GaAl2As3 (gallium aluminum arsenide) (No. 9) | r²SCAN | mean static permittivity 11.2 | mean polar phonon 43 meV | mean phonon 27 meV
In2S3 (indium sulfide) (No. 9) | r²SCAN | mean static permittivity 10.0 | mean polar phonon 28 meV | mean phonon 24 meV [experiment: In2S3 (β, I41/amd): static permittivity = 13.5 (300 K, n-type)]
Hf2ON2 (No. 139) | r²SCAN | mean static permittivity 11.7 | mean polar phonon 93 meV | mean phonon 47 meV